Simulation summary

When CaY5RuIr3Ge2Si4 [Cm, No. 8] is calculated with r²SCAN, the total magnetic moment is 0.00 μB per formula unit. We ran PBEsol on CoIr3 [P4/mmm] and found that its total spin moment is 0.00 μB per formula unit. When CaGa2Se2S2 [R-3m] is calculated with r²SCAN+rVV10, the total magnetic moment is 0.00 μB per formula unit. We ran r²SCAN on La3Sm9Sc7Ga9Al3SbO48 [R3, No. 146] (remark: 4f moments left out) and found that its total magnetic moment is 0.00 μB/formula unit.